With r2SCAN, we obtain for Sr<sub>2</sub>AlHO<sub>3</sub> in I4mm a hull distance of 20 meV atom⁻¹, a cohesion energy of 5.24 eV per atom and a mass per unit volume of 4.61 g/cc.

With r2SCAN, we obtain for Mg<sub>15</sub>Mn in P-6m2 a shear modulus of 25.1 GPa, a Young's modulus E of 62.4 GPa, a Poisson's coefficient ν of 0.24, a mass per unit volume of 1.98 g/cc, a bulk modulus −V(∂P/∂V) of 40.7 GPa and a universal anisotropy index A^U of 0.10.

Calculations on the Y<sub>Zr</sub> defect (site 1 of 2) in HfZr<sub>3</sub>O<sub>8</sub> in P-4m2 (x_Y = 16.7%) with PBEsol yield a total spin magnetic moment of the cell of 0.978 μB and a largest local magnetic moment (spin contribution) of 0.097 μB.

Calculations on TlAgPuBr5 in C2/c with r2SCAN+U yield a net magnetic moment μ of 0.62 Bohr magnetons per atom.

With r2SCAN+U, scaled to measurement, we obtain for SrZnAs2O7 in P21/c a r2SCAN+U-derived photon energy of Mn(II) emission of 1.70 eV.

With r2SCAN, we obtain for USc3S6 in P21/m a hole effective mass along the b axis of 2.9 m₀, a m<sub>h</sub> at 10° to the (001) plane normal of 3.6 m₀ and a m<sub>h</sub>* (10° from a) of 8.5 m₀.

With r2SCAN, we obtain for NiIr3 in C2/m a ⟨ε<sub>2</sub>^inter⟩ (800–2500 nm) of 96.

Calculations on Ca<sub>4</sub>MgB<sub>3</sub>N<sub>6</sub> in Im-3m with r2SCAN yield an ε′(633 nm) of 2.3 and an Im(ε) at 633 nm of 0.38.

Calculations on non-crystalline SbTeSe (atomic ratio Sb:Te:Se = 36:38:26) with r2SCAN+rVV10 (remark: a learned potential made the glass; this method failed its lab check; its conductivities tend to be low) yield a thermal conductivity at 100 K from Allen-Feldman theory of 0.154 W/m·K, a thermal conductivity at 150 K from Allen-Feldman theory of 0.161 W/m·K, a thermal conductivity at 200 K from Allen-Feldman theory of 0.164 W/m·K, a thermal conductivity at 250 K from Allen-Feldman theory of 0.166 W/m·K, a thermal conductivity at 400 K from Allen-Feldman theory of 0.167 W/m·K and a thermal conductivity at 500 K from Allen-Feldman theory of 0.167 W/m·K.

Calculations on Y<sub>8</sub>Si<sub>3</sub>Te<sub>4</sub>S in R-3m with r2SCAN+rVV10 yield an average atomic basin volume of yttrium from Bader analysis of 16.4 Å³, an average atomic basin volume of silicon from Bader analysis of 34.8 Å³, an average atomic basin volume of tellurium from Bader analysis of 39.9 Å³ and an average atomic basin volume of sulfur from Bader analysis of 29.9 Å³.

Calculations on NaCa<sub>2</sub>PuTe<sub>4</sub> in P2/m with r2SCAN+rVV10 yield a valence-band separation E<sub>v1</sub> − E<sub>v2</sub> within the VBM spin channel of 0.14 eV.

Calculations on NiTi<sub>2</sub>Mo<sub>7</sub>S<sub>18</sub> in Cm with r2SCAN yield a formation enthalpy of -1.00 eV per atom.